DFT results

Q: What does HISS give for Ni3PdC (Pm-3m)?
A: The cell volume (5 atoms) is 52.58 Å³.

Q: What does r2SCAN give for Ta2VFe3 (R-3m)?
A: The unit cell volume (hexagonal axes, 18 atoms) is 246.4 Å³.